Ca2TiO4 in Pbam | PBEsol | lowest optical phonon at the zone centre (negative if imaginary): -218.3 cm⁻¹ | mean electronic relative permittivity: 4.737 | long-wavelength refractive index (mean over directions): 2.176